{"formula": "InSb₂S₄Cl", "sg": "C2/m, no. 12", "case": "substitutional tin impurity at the indium site", "xc": "HSE06", "(+1/-1) defect level above the top of the valence band [eV]": 1.55, "(+1/-1) defect level below the bottom of the conduction band [eV]": 0.65}
{"formula": "A-type lanthanum(III) oxide", "case": "substitutional carbon impurity at the oxygen site", "xc": "HSE06", "remark": "the host may rearrange around C_O(+2)", "(+2/0) defect level above the top of the valence band [eV]": 3.00, "(+2/0) defect level below the bottom of the conduction band [eV]": 2.31}
{"formula": "Nb₂O₂(Se₂O₅)(SeO₃)₂", "sg": "Pc, no. 7", "case": "oxygen monovacancy, crystallographic site 2a located at 0.59, 0.1, 0.33", "xc": "r²SCAN with HSE06 band edges", "remark": "further charges may be stable", "(+2/0) defect level above the top of the valence band [eV]": 1.93, "(+2/0) defect level below the bottom of the conduction band [eV]": 1.78}
{"formula": "Ag₂CdGeS₄", "sg": "Pmn2₁, no. 31", "case": "cadmium monovacancy", "xc": "HSE06", "remark": "further charges may be stable", "(+2/0) defect level above the top of the valence band [eV]": 0.09, "(+2/0) defect level below the bottom of the conduction band [eV]": 1.66, "(0/-2) defect level above the top of the valence band [eV]": 0.71, "(0/-2) defect level below the bottom of the conduction band [eV]": 1.04}
{"formula": "α-quartz germanium oxide", "sg": "P3₁21, no. 152", "case": "substitutional phosphorus impurity at the germanium site neighboring an oxygen monovacancy", "xc": "PBE0", "remark": "P_Ge–v_O(+3) has rearranged away from the named sites; P_Ge–v_O(+3) may not be converged", "(+3/+1) defect level above the top of the valence band [eV]": 2.94}
{"formula": "SrGa2Ge2O8", "sg": "P21/c", "case": "Ge vacancy, site 4e at 0.44 0.7 0.06", "xc": "r²SCAN with HSE06 band edges", "remark": "further charges may be stable", "(+3/+2) defect level above the top of the valence band [eV]": 0.92, "(+3/+2) defect level below the bottom of the conduction band [eV]": 4.22, "(+2/+1) defect level above the top of the valence band [eV]": 0.96, "(+2/+1) defect level below the bottom of the conduction band [eV]": 4.18, "(+1/0) defect level above the top of the valence band [eV]": 1.94, "(+1/0) defect level below the bottom of the conduction band [eV]": 3.21}
{"formula": "K₂AgSb₃O₉", "sg": "Pn3̄, no. 201", "case": "antimony monovacancy", "xc": "HSE06", "(+1/0) defect level above the top of the valence band [eV]": 0.36, "(+1/0) defect level below the bottom of the conduction band [eV]": 2.56, "(0/-1) defect level above the top of the valence band [eV]": 1.05, "(0/-1) defect level below the bottom of the conduction band [eV]": 1.87, "(-1/-2) defect level above the top of the valence band [eV]": 1.77, "(-1/-2) defect level below the bottom of the conduction band [eV]": 1.15}
{"formula": "RbNdMo2O8", "sg": "Pbcn", "case": "Nd vacancy", "xc": "r²SCAN with HSE06 band edges", "remark": "further charges may be stable; 4f levels left out", "(+1/0) defect level above the top of the valence band [eV]": 0.83, "(+1/0) defect level below the bottom of the conduction band [eV]": 4.30, "(0/-1) defect level above the top of the valence band [eV]": 2.23, "(0/-1) defect level below the bottom of the conduction band [eV]": 2.90, "(-1/-2) defect level above the top of the valence band [eV]": 2.51, "(-1/-2) defect level below the bottom of the conduction band [eV]": 2.62}